First-principles data

ScAg5 (C2/m)
functional: r²SCAN
unit cell volume (Z = 2): 214.6 Å³

B19 WIr (Pmma)
functional: r²SCAN
unit cell volume: 59.44 Å³
number of formula units Z: 2